Computed values

With hybrid DFT (HSE06), we obtain for a (010) slab of monoclinic double perovskite NbYSr2O6 (top layer O, then O and SrO, from the bulk band edges) an E_vac − E_VBM of 7.12 eV.
Calculations on GaZnSr [P63/mmc, #194] with AM05 yield a mean atomic volume of 24.2 Å3/atom.